DFT results

When Ta₄Zr (Fmmm) is calculated with GGA-PBEsol, the volume of the conventional unit cell is 368.1 Å³ and the number of formula units Z is 4.
We ran GGA-PBE on HfSnO4 (Cmmm) and found that its volume of the conventional unit cell is 152.2 Å³, its number of atoms in the cell is 12 and its volume per atom is 12.68 Å³.